## NiGe(101) on top of K2Te(110)
r²SCAN+rVV10 results
remark: this method failed a lab check: work of separation
ideal work of separation (W_sep): 0.893 J/m^2

## tetragonal HfO2(001) on top of tetragonal BaTiO3(100)
r²SCAN+rVV10 results
ideal work of separation (W_sep): 1.60 J/m^2
shortest distance across the interface: 1.92 angstrom
interface dipole (ID): 0.717 eV

## Mg(0001) on top of MnAs(10-10)
r²SCAN+rVV10 results
ideal work of separation (W_sep): 1.34 J/m^2
shortest distance across the interface: 2.56 angstrom
ΔΦ (Mg relative to MnAs): -1.06 eV

## Bi(0001)/zinc blende-type BN(110)
r²SCAN+rVV10 results
remark: this method failed its lab check
separation work: 0.29 J/m^2
work of adhesion (capped at twice the metal surface energy): 0.29 J/m^2
contact angle θ: 93 °

## PtAs2(110) on top of hexagonal MoTe2(0001), lattice match 2
r²SCAN+rVV10 results
ideal work of separation (W_sep): 0.398 J/m^2
shortest distance across the interface: 2.75 angstrom
interface dipole (ID): 0.531 eV

## Mo3Si(100) on top of Ba2ZrS4(001)
r²SCAN+rVV10 results
remark: this method failed a lab check: work of separation
ideal work of separation (W_sep): 1.75 J/m^2

## ZrS(001) on top of triclinic HfZrO4(001) [baddeleyite (001)]
r²SCAN+rVV10 results
remark: this method failed a lab check: work of separation
ideal work of separation (W_sep): 1.88 J/m^2

## CaMg2As2(0001) on top of Nd2O3(0001)
r²SCAN+rVV10 results
ideal work of separation (W_sep): 1.09 J/m^2
shortest distance across the interface: 2.01 angstrom
interface dipole (ID): 0.39 eV